When Ca3Al2Si3O12 in Ia-3d is calculated with BLYP, the optical dielectric constant is 3.16.
We ran r²SCAN on La₂Ni₄InGe₃ in P4̄m2 and found that its EFG tensor eigenvalue V_zz for La is 5.90 ×10²¹ V/m², its EFG asymmetry parameter η at the La site is 0.52, its La quadrupolar coupling magnitude is 29.4 MHz, its frequency of the uppermost La NQR line is 6.12 MHz, its EFG tensor eigenvalue V_zz for In is -10.3 ×10²¹ V/m² and its EFG asymmetry parameter η at the In site is 0.00.